Simulation summary

| Crystal | Symmetry | System | Functional | Remark | Result |
|---|---|---|---|---|---|
| tritin octafluoride | P2₁/c | conduction electrons | r2SCAN with spin–orbit coupling | - | max. power factor/τ (Seebeck magnitude ≥ 100 μV/K, T = 300 K) 14 ×10¹⁰ W/(m K² s) |
| strontium tetrafluoroberyllate | P2₁/c | conduction electrons | r2SCAN with spin–orbit coupling | - | highest power factor normalised by the relaxation time at 300 K 3.1 ×10¹⁰ W/(m K² s); highest power factor normalised by the relaxation time at 600 K 8.6 ×10¹⁰ W/(m K² s); highest power factor normalised by the relaxation time at 900 K 16 ×10¹⁰ W/(m K² s) |
| Sr2(SeO4)F2 | C2/c | holes | HSE06 with spin–orbit coupling | - | highest power factor normalised by the relaxation time at 300 K 8.7 ×10¹⁰ W/(m K² s); highest power factor normalised by the relaxation time at 600 K 14 ×10¹⁰ W/(m K² s); highest power factor normalised by the relaxation time at 900 K 17 ×10¹⁰ W/(m K² s) |
| ZnSr₂AsP | Cmc2₁ | conduction electrons | r2SCAN with spin–orbit coupling | - | highest power factor normalised by the relaxation time at 300 K 6.5 ×10¹⁰ W/(m K² s); highest power factor normalised by the relaxation time at 600 K 18 ×10¹⁰ W/(m K² s); highest power factor normalised by the relaxation time at 900 K 31 ×10¹⁰ W/(m K² s) |
| bismuth diselenide | C2/m | conduction electrons | r2SCAN with spin–orbit coupling | The undoped crystal's own electrons and holes change the coefficient by 10 μV/K or more up to 10¹⁹ per cm³ at 900 K, and the second set's often at heavier doping and lower temperature too. Those values hang on the gap, and on giving electrons and holes the same relaxation time. r2SCAN usually makes a gap too narrow. HSE06 gives these bands a gap of 0.99 eV | max. power factor/τ (Seebeck magnitude ≥ 100 μV/K, T = 300 K) 7.6 ×10¹⁰ W/(m K² s) |
| TiSnS3 | Pnma | electrons | r2SCAN with spin–orbit coupling | The undoped crystal's own electrons and holes change the coefficient by 10 μV/K or more up to 10¹⁹ per cm³ at 600 K and up to 10²⁰ at 900 K, and the second set's often at heavier doping and lower temperature too. Those values, of which some even have their sign reversed, hang on the gap, and on giving electrons and holes the same relaxation time. r2SCAN usually makes a gap too narrow. HSE06 gives these bands a gap of 0.82 eV | highest power factor normalised by the relaxation time at 300 K 12 ×10¹⁰ W/(m K² s); highest power factor normalised by the relaxation time at 600 K 29 ×10¹⁰ W/(m K² s); highest power factor normalised by the relaxation time at 900 K 44 ×10¹⁰ W/(m K² s) |
| ZrSi2O6 | C2/c | electrons | r2SCAN with spin–orbit coupling | The electrons are so heavy that they may hop rather than move in bands, which the calculation assumes | highest power factor normalised by the relaxation time at 300 K 9.9 ×10¹⁰ W/(m K² s); highest power factor normalised by the relaxation time at 600 K 9.8 ×10¹⁰ W/(m K² s); highest power factor normalised by the relaxation time at 900 K 9.6 ×10¹⁰ W/(m K² s) |
| cubic scandium(III) fluoride | - | holes | r2SCAN with spin–orbit coupling | - | highest power factor normalised by the relaxation time at 300 K 36 ×10¹⁰ W/(m K² s); highest power factor normalised by the relaxation time at 600 K 54 ×10¹⁰ W/(m K² s); highest power factor normalised by the relaxation time at 900 K 63 ×10¹⁰ W/(m K² s) |